DFT results

HSEsol run on Fe2RuAl3 [P4/mmm] (remark: doubtful: it relaxed to a cell whose proportions differ from the given one's by over 8%) finished: volume = 12.9 Å³/atom
DFT (r2SCAN) run on Mn5Pd6Ge [C2/m] finished: energy of formation = -0.49 eV/atom
r2SCAN+rVV10 run on C8H12CuN4O6V2 [P21/c] finished: site moments (Cu) = 0.66 μB
r2SCAN+rVV10 run on Y6BiAs3P2 [C2/m] finished: states at Fermi level with spin-orbit coupling = 0.11 per eV per atom
vdW-DF2 run on ordered Cs0.5K0.5Na0.25Li0.75Te [Fmm2] finished: energy of formation = -1.15 eV/atom
HSE12s run on ZrNiCuZn [F-43m], neutral V_Ni defect, 32-atom supercell finished: density of states within about 0.4 eV of the Fermi level = 0.583 states/eV per atom
hybrid DFT (HSE06) run on TbBi2O4Cl [P4/mmm] (remark: 4f levels left out) finished: calculated band gap = 2.38 eV
DFT (r2SCAN) run on AgSn4(PO4)6 [P-1] finished: rms displacement at 298 K (P, a) = 0.072 Å, rms displacement at 298 K (P, b) = 0.071 Å, rms displacement at 298 K (P, c) = 0.076 Å, rms displacement at 298 K (O, a) = 0.107 Å, rms displacement at 298 K (O, b) = 0.108 Å, rms displacement at 298 K (O, c) = 0.109 Å
hybrid DFT (HSE06) run on Ti3BC3 [P4/mmm] finished: energy of formation = -0.87 eV/atom
DFT (r2SCAN) run on CoIr2Te6 [C2/m] finished: field gradient Vzz (Co) = 1.62 ×10²¹ V/m², field gradient's asymmetry (Co) = 0.55, quadrupole coupling size (Co) = 16.4 MHz, highest NQR line (Co) = 3.40 MHz
PET-OMat-S (machine-learned potential) run on Pd3In2 [P-3m1] finished: elastic constant C11 = 117.7 GPa, elastic constant C12 = 103.9 GPa, elastic constant C13 = 62.89 GPa, elastic constant C33 = 181.8 GPa, elastic constant C44 = 19.82 GPa
r2SCAN+rVV10 run on Rb3CeDy3Se8 [R-3m] (remark: 4f levels left out) finished: calculated least direct gap = 1.07 eV
DFT (r2SCAN) run on La2InSn5 [Pbam] finished: absorption of a small sphere in water (400 to 700 nm) = 14 μm²/μm³, absorption of a small sphere in water (700 to 1350 nm) = 2.6 μm²/μm³
DFT (r2SCAN) run on BaRuO4F [P-1] finished: elastic constant (C11) = 72.3 GPa, elastic constant (C12) = 16.5 GPa, elastic constant (C13) = 30.8 GPa, elastic constant (C22) = 54.3 GPa, elastic constant (C23) = 17.2 GPa, elastic constant (C33) = 41.4 GPa
hybrid DFT (HSE06) run on GeSeS [P21/c], F_Se defect finished: transition level above valence band (+1/0) = 1.30 eV, transition level below conduction band (+1/0) = 1.31 eV, transition level above valence band (0/-1) = 1.43 eV, transition level below conduction band (0/-1) = 1.18 eV
MGGAC run on TaNb2W3C3 [P3m1] finished: calculated band gap = 0.00 eV